DFT results

Task: estimate the PBEsol result for Pb5Si7 [P3m1].
Answer: conventional cell volume 327.4 Å³ and number of formula units Z 1

Q: What does r²SCAN+rVV10 give for Ba2As2Se5 [Cc]?
A: The volume of the conventional unit cell is 1144 Å³ and the number of atoms in the cell is 36.

Q: What does r2SCAN give for MgTlIO6 [P312]?
A: The unit cell volume (9 atoms) is 109.2 Å³ and the volume per atom is 12.13 Å³.

Task: estimate the PET-OMat (a learned potential that was trained on PBE), at its own relaxed structure and not DFT's result for rock-salt HfC [Fm-3m].
Answer: volume of the conventional unit cell 100.2 Å³ and number of formula units Z 4

Task: estimate the PBEsol result for Hg2GePbBi4 [I-4].
Answer: unit cell volume (Z = 2) 588.1 Å³ and volume per atom 36.76 Å³

Task: estimate the MACE-MPA-0 (machine-learned potential) result for ZrSeH2 [R3m].
Answer: volume of the unit cell (hexagonal axes, 12 atoms) 148.6 Å³

Q: What does PET-MAD-S 1.6 (machine-learned potential) give for Nb4AsN3 [C2]?
A: The unit cell volume is 202.7 Å³ and the number of formula units Z is 2.

Task: estimate the r2SCAN result for ScHCl [R-3m].
Answer: unit cell volume (hexagonal axes, Z = 6) 287.3 Å³